DFT results

Within spin-polarised G₀W₀@HSE06 (with PBEsol+U's spin-orbit coupling added), monoclinic Fe2MgCu3O8 (C2/m, monoclinic) (start: HSE06) is found to have a G0W0(HSE06) quasiparticle gap including SOC of 1.24 eV, an exchange splitting of the conduction band minimum from G0W0 on top of HSE06 including spin-orbit coupling of 2.22 eV and an E(lowest empty d) − E_CBM (G₀W₀/HSE06 + SOC) of 0.00 eV.

Within spin-polarised G₀W₀@HSE06 (with r2SCAN+U's spin-orbit coupling added), monoclinic NiN2O2F4 (C2/m, monoclinic) (start: HSE06) is found to have a G0W0(HSE06) quasiparticle gap including SOC of 3.71 eV, an exchange splitting of the conduction band minimum from G0W0 on top of HSE06 including spin-orbit coupling of 0.00 eV and an E(lowest empty d) − E_CBM (G₀W₀/HSE06 + SOC) of 4.11 eV.